- ZrNbSb (Pnma): r2SCAN, with independent particles film k at 365 nm 2.60, index of refraction of the film at 365 nm 2.70
- lanthanum dititanate (C2/m): r2SCAN with the gap of HSE06, with independent particles film k at 365 nm 0.00, index of refraction of the film at 365 nm 2.02
- GaTa4Te6Se2 (Imm2): r2SCAN+rVV10 with the gap of HSE06, with independent particles film k at 365 nm 1.27, index of refraction of the film at 365 nm 3.62
- La3Ru8B6 (Fmmm): r2SCAN, with independent particles film k at 365 nm 2.60, index of refraction of the film at 365 nm 3.00
- Ti2TaSn (Cmcm): r2SCAN, with independent particles film k at 365 nm 2.54, index of refraction of the film at 365 nm 3.01
- Sr3Ag4Ga4 (Immm): r2SCAN, with independent particles film k at 365 nm 2.41, index of refraction of the film at 365 nm 1.50